Simulation summary

r2SCAN meta-GGA predicts that YMgCu in C2/m, no. 12 has an E_hull of 18 meV per atom, a crystal binding energy relative to isolated atoms of 3.43 eV atom⁻¹, a DOS at the Fermi level of 0.71 per eV per atom, a γ_band of 4.98 mJ/(mol K²) and a ρ_calc of 4.50 g/cm^3. r2SCAN meta-GGA predicts that Pt3Sn4 in R-3m, no. 166 has an E_hull of 14 meV per atom, a crystal binding energy relative to isolated atoms of 4.82 eV atom⁻¹, a DOS at the Fermi level of 0.31 per eV per atom, a γ_band of 5.11 mJ/(mol K²), a ρ_calc of 11.83 g/cm^3 and a heat of formation with spin-orbit effects included of -0.496 eV atom⁻¹. r2SCAN+rVV10 predicts that La3As2Te in Immm has an E_hull of 20 meV per atom, a crystal binding energy relative to isolated atoms of 5.43 eV atom⁻¹, a DOS at the Fermi level of 0.33 per eV per atom, a γ_band of 4.62 mJ/(mol K²), a ρ_calc of 6.24 g/cm^3 and a heat of formation with spin-orbit effects included of -1.876 eV atom⁻¹. r2SCAN+U gives Sr5La5CuNi4O20 in P1, no. 1 an E_hull of 2 meV per atom, a DOS at the Fermi level of 0.016 per eV per atom, a γ_band of 1.4 mJ/(mol K²) and a ρ_calc of 6.37 g/cm^3. r2SCAN meta-GGA predicts that Ce6PuCoSn2 in Fm-3m, no. 225 has an E_hull of 5 meV per atom, a crystal binding energy relative to isolated atoms of 4.34 eV atom⁻¹, a DOS at the Fermi level of 0.57 per eV per atom, a γ_band of 13.5 mJ/(mol K²), a ρ_calc of 8.74 g/cm^3 and a heat of formation with spin-orbit effects included of -0.503 eV atom⁻¹. r2SCAN meta-GGA gives Pd5AgSe in P4/mmm, no. 123 an E_hull of 2 meV per atom, a crystal binding energy relative to isolated atoms of 3.84 eV atom⁻¹, a DOS at the Fermi level of 0.38 per eV per atom, a γ_band of 6.30 mJ/(mol K²) and a ρ_calc of 10.53 g/cm^3. r2SCAN meta-GGA predicts that Ca3In2Sn4 in C2/m has an E_hull of 70 meV per atom, a crystal binding energy relative to isolated atoms of 3.17 eV atom⁻¹, a DOS at the Fermi level of 0.18 per eV per atom, a γ_band of 3.78 mJ/(mol K²), a ρ_calc of 5.22 g/cm^3 and a heat of formation with spin-orbit effects included of -0.496 eV atom⁻¹. r2SCAN meta-GGA predicts that LaInGa in P3m1 has an E_hull of 39 meV per atom, a crystal binding energy relative to isolated atoms of 3.76 eV atom⁻¹, a DOS at the Fermi level of 0.49 per eV per atom, a γ_band of 3.45 mJ/(mol K²) and a ρ_calc of 6.64 g/cm^3. r2SCAN meta-GGA gives Y5P4O in I4, no. 79 an E_hull of 80 meV per atom, a crystal binding energy relative to isolated atoms of 5.76 eV atom⁻¹, a DOS at the Fermi level of 0.19 per eV per atom, a γ_band of 4.4 mJ/(mol K²) and a ρ_calc of 4.53 g/cm^3. r2SCAN meta-GGA predicts that HfCo6Si4 in P-6m2, no. 187 has an E_hull of 9 meV per atom, a crystal binding energy relative to isolated atoms of 5.36 eV atom⁻¹, a DOS at the Fermi level of 0.39 per eV per atom, a γ_band of 10.1 mJ/(mol K²), a ρ_calc of 8.36 g/cm^3 and a heat of formation with spin-orbit effects included of -0.503 eV atom⁻¹. r2SCAN meta-GGA gives MnFeAlB2 in Amm2, no. 38 an E_hull of 3 meV per atom, a crystal binding energy relative to isolated atoms of 5.13 eV atom⁻¹, a DOS at the Fermi level of 0.24 per eV per atom, a γ_band of 2.85 mJ/(mol K²) and a ρ_calc of 5.76 g/cm^3. r2SCAN meta-GGA gives TiVWMo3 in P21/m, no. 11 an E_hull of 32 meV per atom, a crystal binding energy relative to isolated atoms of 5.81 eV atom⁻¹, a DOS at the Fermi level of 0.66 per eV per atom, a γ_band of 9.42 mJ/(mol K²), a ρ_calc of 10.34 g/cm^3 and a heat of formation with spin-orbit effects included of -0.101 eV atom⁻¹. r2SCAN meta-GGA predicts that BaAg2GeAs in I4mm, no. 107 has an E_hull of 62 meV per atom, a crystal binding energy relative to isolated atoms of 3.41 eV atom⁻¹, a DOS at the Fermi level of 0.24 per eV per atom, a γ_band of 2.85 mJ/(mol K²) and a ρ_calc of 7.15 g/cm^3. r2SCAN meta-GGA predicts that Pd2Ge in P4/nmm, no. 129 has an E_hull of 47 meV per atom, a crystal binding energy relative to isolated atoms of 4.50 eV atom⁻¹, a DOS at the Fermi level of 0.18 per eV per atom, a γ_band of 1.26 mJ/(mol K²) and a ρ_calc of 10.21 g/cm^3. In experiments on Pd2Ge (Fe2P type, P-62m), the density is 10.69 g/cm³ (X-ray density). r2SCAN meta-GGA predicts that Cr2NiRh in P4/mmm, no. 123 has an E_hull of 5 meV per atom, a crystal binding energy relative to isolated atoms of 4.34 eV atom⁻¹, a DOS at the Fermi level of 0.86 per eV per atom, a γ_band of 8.12 mJ/(mol K²) and a ρ_calc of 8.75 g/cm^3. r2SCAN meta-GGA gives Sc6MgSb2 in P-62m, no. 189 an E_hull of 102 meV per atom, a crystal binding energy relative to isolated atoms of 3.95 eV atom⁻¹, a DOS at the Fermi level of 0.74 per eV per atom, a γ_band of 15.75 mJ/(mol K²), a ρ_calc of 4.19 g/cm^3 and a heat of formation with spin-orbit effects included of -0.506 eV atom⁻¹. r2SCAN meta-GGA gives V12PtGe3 in Pmmm, no. 47 an E_hull of 1 meV per atom, a crystal binding energy relative to isolated atoms of 5.00 eV atom⁻¹, a DOS at the Fermi level of 1.03 per eV per atom, a γ_band of 38.9 mJ/(mol K²), a ρ_calc of 7.95 g/cm^3 and a heat of formation with spin-orbit effects included of -0.414 eV atom⁻¹. r2SCAN+rVV10 predicts that AgGeTeS in Cm, no. 8 has an E_hull of 106 meV per atom, a crystal binding energy relative to isolated atoms of 3.29 eV atom⁻¹, a DOS at the Fermi level of 0.17 per eV per atom, a γ_band of 1.64 mJ/(mol K²), a ρ_calc of 5.67 g/cm^3 and a heat of formation with spin-orbit effects included of -0.088 eV atom⁻¹. r2SCAN meta-GGA gives Hf3Co2Ga3 in Cmcm, no. 63 an E_hull of 69 meV per atom, a crystal binding energy relative to isolated atoms of 5.10 eV atom⁻¹, a DOS at the Fermi level of 0.52 per eV per atom, a γ_band of 9.84 mJ/(mol K²), a ρ_calc of 11.08 g/cm^3 and a heat of formation with spin-orbit effects included of -0.469 eV atom⁻¹. r2SCAN meta-GGA gives TaNi5Zn4 in P4/mmm, no. 123 an E_hull of 34 meV per atom, a crystal binding energy relative to isolated atoms of 3.95 eV atom⁻¹, a DOS at the Fermi level of 0.42 per eV per atom, a γ_band of 10.0 mJ/(mol K²), a ρ_calc of 10.13 g/cm^3 and a heat of formation with spin-orbit effects included of -0.239 eV atom⁻¹. r2SCAN meta-GGA gives ordered Mg0.5Zn0.5 in Cmmm, no. 65 an E_hull of 44 meV per atom, a crystal binding energy relative to isolated atoms of 1.67 eV atom⁻¹, a DOS at the Fermi level of 0.31 per eV per atom, a γ_band of 0.72 mJ/(mol K²) and a ρ_calc of 4.27 g/cm^3. r2SCAN meta-GGA gives La2Pd5Cu5 in Pmmm, no. 47 an E_hull of 9 meV per atom, a crystal binding energy relative to isolated atoms of 4.49 eV atom⁻¹, a DOS at the Fermi level of 0.31 per eV per atom, a γ_band of 8.6 mJ/(mol K²) and a ρ_calc of 9.24 g/cm^3. r2SCAN+rVV10 predicts that GeSb3 in R-3m has an E_hull of 106 meV per atom, a crystal binding energy relative to isolated atoms of 3.01 eV atom⁻¹, a DOS at the Fermi level of 0.35 per eV per atom, a γ_band of 3.28 mJ/(mol K²), a ρ_calc of 6.41 g/cm^3 and a heat of formation with spin-orbit effects included of 0.107 eV atom⁻¹. r2SCAN meta-GGA predicts that TiCoAl5 in P4/mmm, no. 123 has an E_hull of 13 meV per atom, a crystal binding energy relative to isolated atoms of 4.34 eV atom⁻¹, a DOS at the Fermi level of 0.34 per eV per atom, a γ_band of 5.60 mJ/(mol K²) and a ρ_calc of 3.81 g/cm^3.